DFT results

r2SCAN predicts that tetragonal BaGa4O12Sb2 [#87] has an average net Bader charge per Ba atom of 1.70 e, an average net Bader charge per Ga atom of 2.02 e, an average net Bader charge per Sb atom of 3.07 e and an average net Bader charge per O atom of -1.32 e.

r2SCAN+rVV10 predicts that rhombohedral SSb4Te2 [#166] has an average net Bader charge per Sb atom of 0.41 e, an average net Bader charge per Te atom of -0.37 e and an average net Bader charge per S atom of -0.90 e.

r2SCAN predicts that YMo6Se8 [R-3] has an average net Bader charge per Y atom of 1.99 e, an average net Bader charge per Mo atom of 0.82 e and an average net Bader charge per Se atom of -0.86 e.

r2SCAN+rVV10 gives monoclinic NbNi2Se2Te [#11] an average net Bader charge per Ni atom of 0.01 e, an average net Bader charge per Nb atom of 1.45 e, an average net Bader charge per Te atom of -0.17 e and an average net Bader charge per Se atom of -0.64 e.

r2SCAN predicts that distorted antiperovskite AsCa3N has an average net Bader charge per Ca atom of 1.40 e, an average net Bader charge per As atom of -2.12 e and an average net Bader charge per N atom of -2.06 e.

r2SCAN predicts that HoMn12 [I-4m2] has an average net Bader charge per Ho atom of 1.54 e and an average net Bader charge per Mn atom of -0.13 e.

r2SCAN gives Ba3Sn9Bi2 [Immm] an average net Bader charge per Ba atom of 1.26 e, an average net Bader charge per Sn atom of -0.32 e and an average net Bader charge per Bi atom of -0.47 e.

r2SCAN+rVV10 gives ZnSb2O3Br2 [P-1] an average net Bader charge per Zn atom of 1.29 e, an average net Bader charge per Sb atom of 1.89 e, an average net Bader charge per O atom of -1.29 e and an average net Bader charge per Br atom of -0.60 e.

r2SCAN+U+rVV10 predicts that monoclinic F8Mn3 [#9] has an average net Bader charge per Mn atom of 1.91 e and an average net Bader charge per F atom of -0.72 e.

r2SCAN predicts that Sr2ThF8 [I4/mmm] has an average net Bader charge per Sr atom of 1.74 e, an average net Bader charge per Th atom of 3.02 e and an average net Bader charge per F atom of -0.81 e.

r2SCAN gives tetragonal Co5Ge7 [#107] an average net Bader charge per Co atom of -0.25 e and an average net Bader charge per Ge atom of 0.18 e.

r2SCAN predicts that monoclinic Pd5Si [#12] has an average net Bader charge per Pd atom of -0.21 e and an average net Bader charge per Si atom of 1.03 e.

r2SCAN+rVV10 predicts that monoclinic BaGeS4Si [#11] has an average net Bader charge per Ba atom of 1.53 e, an average net Bader charge per Ge atom of 0.86 e, an average net Bader charge per Si atom of 2.71 e and an average net Bader charge per S atom of -1.27 e.

r2SCAN+rVV10 predicts that monoclinic GeNpS4Tl2 [#10] has an average net Bader charge per Tl atom of 0.59 e, an average net Bader charge per Np atom of 1.99 e, an average net Bader charge per Ge atom of 0.92 e and an average net Bader charge per S atom of -1.02 e.

r2SCAN gives tetragonal Ga2Mg4N [#141] an average net Bader charge per Mg atom of 1.61 e, an average net Bader charge per Ga atom of -1.90 e and an average net Bader charge per N atom of -2.62 e.

r2SCAN gives La2NiPt3P4 [P-4m2] an average net Bader charge per La atom of 1.65 e, an average net Bader charge per Ni atom of 0.05 e, an average net Bader charge per Pt atom of -0.69 e and an average net Bader charge per P atom of -0.32 e.

r2SCAN+rVV10 gives orthorhombic CoNbTe5 [#63] an average net Bader charge per Co atom of 0.10 e, an average net Bader charge per Nb atom of 1.24 e and an average net Bader charge per Te atom of -0.27 e.

r2SCAN gives tetragonal Nb2Zr5 [#139] an average net Bader charge per Zr atom of 0.18 e and an average net Bader charge per Nb atom of -0.43 e.

r2SCAN+rVV10 gives orthorhombic Na2MoO2F4·H2O [#19] an average net Bader charge per Na atom of 0.91 e, an average net Bader charge per Mo atom of 2.92 e, an average net Bader charge per O atom of -0.99 e, an average net Bader charge per H atom of 0.62 e and an average net Bader charge per F atom of -0.75 e.

r2SCAN predicts that monoclinic AlCuLa4 [#11] has an average net Bader charge per La atom of 0.77 e, an average net Bader charge per Cu atom of -1.51 e and an average net Bader charge per Al atom of -1.58 e.

r2SCAN gives monoclinic C2K2O6Pd [#12] an average net Bader charge per K atom of 0.88 e, an average net Bader charge per Pd atom of 0.94 e, an average net Bader charge per C atom of 2.33 e and an average net Bader charge per O atom of -1.23 e.

r2SCAN+rVV10 gives Tl2InUS4 [P2/m] an average net Bader charge per Tl atom of 0.58 e, an average net Bader charge per In atom of 1.33 e, an average net Bader charge per U atom of 1.97 e and an average net Bader charge per S atom of -1.12 e.

r2SCAN gives Zr5Ga2Sb [I4/mcm] an average net Bader charge per Zr atom of 1.00 e, an average net Bader charge per Ga atom of -1.56 e and an average net Bader charge per Sb atom of -1.87 e.

r2SCAN predicts that monoclinic CoLa3Pd [#14] has an average net Bader charge per La atom of 0.97 e, an average net Bader charge per Co atom of -1.20 e and an average net Bader charge per Pd atom of -1.71 e.

r2SCAN predicts that monoclinic CaS4SrY2 [#10] has an average net Bader charge per Sr atom of 1.41 e, an average net Bader charge per Ca atom of 1.45 e, an average net Bader charge per Y atom of 1.82 e and an average net Bader charge per S atom of -1.62 e.

r2SCAN gives ZrTi2Au [P42/mmc] an average net Bader charge per Zr atom of 0.82 e, an average net Bader charge per Ti atom of 0.81 e and an average net Bader charge per Au atom of -2.45 e.

r2SCAN+U predicts that monoclinic F7Rb3U [#8] has an average net Bader charge per Rb atom of 0.91 e, an average net Bader charge per U atom of 2.86 e and an average net Bader charge per F atom of -0.80 e.

r2SCAN+rVV10 gives K2BaHgAs2 [Pmc21] an average net Bader charge per K atom of 0.73 e, an average net Bader charge per Ba atom of 1.32 e, an average net Bader charge per Hg atom of -0.19 e and an average net Bader charge per As atom of -1.30 e.

r2SCAN predicts that orthorhombic GaPd3Sc [#63] has an average net Bader charge per Sc atom of 1.64 e, an average net Bader charge per Pd atom of -0.67 e and an average net Bader charge per Ga atom of 0.36 e.

r2SCAN+rVV10 predicts that C14H13ClHgN4O3 [Cc] has an average net Bader charge per Hg atom of 0.89 e, an average net Bader charge per C atom of 0.14 e, an average net Bader charge per O atom of -0.73 e, an average net Bader charge per N atom of -0.27 e, an average net Bader charge per H atom of 0.07 e and an average net Bader charge per Cl atom of -0.45 e.

r2SCAN+rVV10 gives cubic Br6Fr2InTl [#225] an average net Bader charge per Fr atom of 0.88 e, an average net Bader charge per Tl atom of 0.69 e, an average net Bader charge per In atom of 1.51 e and an average net Bader charge per Br atom of -0.66 e.

r2SCAN+rVV10 gives triclinic C12H9Ag3As2N2O12 [#2] an average net Bader charge per Ag atom of 0.66 e, an average net Bader charge per C atom of 0.10 e, an average net Bader charge per As atom of 2.50 e, an average net Bader charge per O atom of -0.96 e, an average net Bader charge per N atom of 0.30 e and an average net Bader charge per H atom of 0.31 e.